First-principles data

Compound, Space group, Method, Result
ordered W0.5Mo0.5Se0.5Te1.5, Pmn21, r2SCAN+rVV10, unit cell volume (12 atoms) 293.7 Å³
InOCl, Pmmn, HSE06+D3, unit cell volume (Z = 2) 113.9 Å³; volume per atom 18.98 Å³